Task: estimate the r²SCAN result for PtZrSc2O (P4/mmm).
Answer: average imaginary part of the interband relative permittivity (800–2500 nm) 24

Task: estimate the r²SCAN result for Au3Mg (I4/mmm).
Answer: average imaginary part of the interband relative permittivity (800–2500 nm) 51